First-principles data

KLiMnO<sub>2</sub> [C2/m] / PBEsol+DMFT at 600 K / magnetic ions' share of the states at the poorer edge of the gap by DMFT, taken as 0 if there is no gap or a wide band sets it: 0.0 %